compound  space group  theory  result  expt.
Ba₂ZnSb₂  #72  r2SCAN+rVV10  band-gap shift per unit pressure -26.8 meV/GPa; calculated change in band gap per unit volumetric strain 0.98 eV; calculated dE_g^dir/d ln V 1.28 eV; B 36.6 GPa  -
SrMg₃₀FeO₃₂  #123  r2SCAN+U  band-gap shift per unit pressure 39.1 meV/GPa; calculated change in band gap per unit volumetric strain -6.31 eV; relative change in magnetic moment per unit volumetric strain, (dM/M)/(dV/V) 0.00; B 161 GPa  -
Lu₂Co(SO₄)₂(TeO₃)₂  #2  r2SCAN+U  band-gap shift per unit pressure -25.4 meV/GPa; calculated change in band gap per unit volumetric strain 0.98 eV; calculated dE_g^dir/d ln V 1.25 eV; relative change in magnetic moment per unit volumetric strain, (dM/M)/(dV/V) -0.03; B 38.5 GPa  -
ethylene glycol (C₂H₆O₂)  -  r2SCAN+rVV10  band-gap shift per unit pressure 172 meV/GPa; calculated change in band gap per unit volumetric strain -2.19 eV; calculated dE_g^dir/d ln V -1.84 eV; B 12.8 GPa  -
SrBiO₂F  #11  r2SCAN  band-gap shift per unit pressure -81.1 meV/GPa; calculated change in band gap per unit volumetric strain 2.93 eV; calculated dE_g^dir/d ln V 0.42 eV; B 36.1 GPa  -
ZnTiTeO₆  #163  r2SCAN  band-gap shift per unit pressure 5.4 meV/GPa; calculated change in band gap per unit volumetric strain -0.74 eV; B 136 GPa  -
CdS  #160  r2SCAN+rVV10  band-gap shift per unit pressure 36.1 meV/GPa; calculated change in band gap per unit volumetric strain -2.28 eV; calculated dE_g^dir/d ln V -2.28 eV; B 63.1 GPa  CdS (P63mc): pressure slope of the gap 45 meV/GPa; CdS (hexagonal, P63mc): bulk modulus 59 GPa (polycrystal, 293 K)
Cd4ZnTe5  R3m  r2SCAN+rVV10  band-gap shift per unit pressure 64.1 meV/GPa; calculated change in band gap per unit volumetric strain -2.79 eV; calculated dE_g^dir/d ln V -2.79 eV; B 43.6 GPa  -
double perovskite Sr₂YbRuO₆  -  r2SCAN  band-gap shift per unit pressure 10.3 meV/GPa; calculated change in band gap per unit volumetric strain -1.59 eV; calculated dE_g^dir/d ln V -1.49 eV; relative change in magnetic moment per unit volumetric strain, (dM/M)/(dV/V) 0.08; B 154 GPa  -
C₁₁H₉ClN₂  #2  r2SCAN+rVV10  band-gap shift per unit pressure -199 meV/GPa; calculated change in band gap per unit volumetric strain 2.32 eV; calculated dE_g^dir/d ln V 1.18 eV; B 11.6 GPa  -
Ca2Mg2As3  C2/m  r2SCAN  band-gap shift per unit pressure 8.6 meV/GPa; calculated change in band gap per unit volumetric strain -0.44 eV; calculated dE_g^dir/d ln V -0.63 eV; B 51.5 GPa  -
Mg3Cr4(PO4)6  P-1  r2SCAN+U  band-gap shift per unit pressure 23.9 meV/GPa; calculated change in band gap per unit volumetric strain -3.23 eV; calculated dE_g^dir/d ln V -3.23 eV; relative change in magnetic moment per unit volumetric strain, (dM/M)/(dV/V) 0.08; B 135 GPa  -
PdTeI2  P-1  r2SCAN+rVV10  band-gap shift per unit pressure -442 meV/GPa; calculated change in band gap per unit volumetric strain 7.38 eV; B 16.7 GPa  -